Calculated properties

formula	space group	method	result
Cs2W3O9(TeO3)	P6_3, #173	r²SCAN shifted to the HSE06 gap	refractive index at long wavelengths 2.05; electronic permittivity 4.22; refractive index at 589 nm 2.12; birefringence at long wavelengths 0.018; birefringence at 589 nm 0.028; Abbe number 23
Sr4MgV3O12	I4/mmm, #139	r²SCAN+U shifted to the HSE06 gap	refractive index at long wavelengths 2.40; electronic permittivity 5.74; refractive index at 589 nm 2.66; birefringence at long wavelengths 0.038; birefringence at 589 nm 0.176; onset of direct absorption at 1 per μm 2.41 eV
Li3Tl2I5	C2/m, #12	r²SCAN shifted to the HSE06 gap + spin-orbit coupling	refractive index at long wavelengths 2.18; electronic permittivity 4.74; refractive index at 589 nm 2.30; birefringence at long wavelengths 0.032; birefringence at 589 nm 0.045; Abbe number 12
UOSeI	R3m	r²SCAN+rVV10 shifted to the HSE06 gap	refractive index at long wavelengths 3.26; electronic permittivity 10.7; refractive index at 589 nm 3.37; birefringence at long wavelengths 0.271; birefringence at 589 nm 0.316; onset of direct absorption at 1 per μm 1.21 eV
Tl3YAc2S6	C2/m, #12	r²SCAN+rVV10 shifted to the HSE06 gap	refractive index at long wavelengths 2.50; electronic permittivity 6.27; refractive index at 589 nm 2.68; birefringence at long wavelengths 0.025; birefringence at 589 nm 0.038; onset of direct absorption at 1 per μm 3.22 eV
KPuCl6	C2/m	r²SCAN+rVV10 shifted to the HSE06 gap	refractive index at long wavelengths 2.00; electronic permittivity 4.00; refractive index at 589 nm 2.18; birefringence at long wavelengths 0.081; birefringence at 589 nm 0.431; onset of direct absorption at 1 per μm 1.81 eV
Li(NH3)2Cl	C2/c, #15	r²SCAN+rVV10 shifted to the HSE06 gap	refractive index at long wavelengths 1.53; electronic permittivity 2.33; refractive index at 589 nm 1.54; birefringence at long wavelengths 0.017; birefringence at 589 nm 0.016; Abbe number 48
PaVO4	Cmmm, #65	r²SCAN shifted to the HSE06 gap	refractive index at long wavelengths 2.14; electronic permittivity 4.59; refractive index at 589 nm 2.21; birefringence at long wavelengths 0.027; birefringence at 589 nm 0.020; onset of direct absorption at 1 per μm 2.87 eV